We ran r2SCAN meta-GGA on CsPbO6I in P312 (at 10 GPa) and found that its ΔV/V0 is -15.78 %. We ran r2SCAN meta-GGA on Al3 Mo2 in I4/mmm (at 1.5 GPa) and found that its ΔV/V0 is -0.961 %. When Cs2 F6 Pb1 in P-3m1 (at 3 GPa) is calculated with r2SCAN meta-GGA, the ΔV/V0 is -8.882 %. When Cr3 Hf2 N6 Nb1 in P3m1 (at 2.5 GPa) is calculated with DFT (PBEsol), the ΔV/V0 is -0.862 %.